Simulation summary

Task: estimate the WC result for rhombohedral KInCl3 (space group R3).
Answer: unit cell volume (hexagonal axes) 932.5 Å³ and number of atoms in the cell 30

Q: What does r2SCAN+rVV10 give for orthorhombic nickel monosilicide (NiSi) (space group Pmmn)?
A: The cell volume V (4 atoms) is 44.99 Å³.

Task: estimate the LDA result for tetragonal Y4Ru3In (space group P4/mmm).
Answer: unit cell volume (Z = 1) 159.2 Å³ and volume per atom 19.90 Å³

Q: What does r2SCAN give for hexagonal Sc3CoAl3Ge2 (space group P-62m)?
A: The volume of the conventional unit cell (9 atoms) is 151.0 Å³.

Task: estimate the PBEsol result for NbV2C2 (space group R-3m).
Answer: cell volume V (hexagonal axes, Z = 3) 163.6 Å³

Task: estimate the r2SCAN result for NaAgF2 (space group P63/mmc).
Answer: unit cell volume 105.1 Å³ and number of atoms in the cell 8

Task: estimate the r2SCAN result for In6P5N (space group C222).
Answer: conventional cell volume 570.0 Å³ and number of atoms in the cell 24

Task: estimate the HISS result for monoclinic Fr2Cs3NaH6 (space group Cm).
Answer: unit cell volume (24 atoms) 704.0 Å³

Q: What does r2SCAN give for hexagonal SrPdAg (space group P-6m2)?
A: The cell volume is 74.73 Å³, the number of atoms in the cell is 3 and the volume per atom is 24.91 Å³.

Q: What does LAK give for cubic SiSn (space group Pm-3m)?
A: The conventional cell volume is 42.35 Å³ and the number of atoms in the cell is 2.

Q: What does PET-OMAD-S+D3(BJ) (machine-learned potential) give for rhombohedral NaPSSe (space group R3m)?
A: The volume of the conventional unit cell (hexagonal axes) is 225.2 Å³ and the number of formula units Z is 3.

Q: What does PET-OMat-S (machine-learned potential) give for orthorhombic FeNi2B (space group Pnma)?
A: The cell volume V is 153.4 Å³ and the number of formula units Z is 4.

Q: What does PET-OMAD-S (machine-learned potential) give for tetragonal In3PtAu2 (space group P4/mmm)?
A: The unit cell volume (6 atoms) is 113.8 Å³.

Q: What does MACE-MPA-0 (machine-learned potential) give for Ti4TaNbP2 (space group Amm2)?
A: The volume of the unit cell (16 atoms) is 246.8 Å³.

Task: estimate the r2SCAN result for trigonal AIS (AgInS2) (space group P3m1).
Answer: cell volume V (4 atoms) 99.39 Å³

Task: estimate the r2SCAN result for monoclinic SnTe5 (space group P2/m).
Answer: cell volume 198.6 Å³ and number of formula units Z 1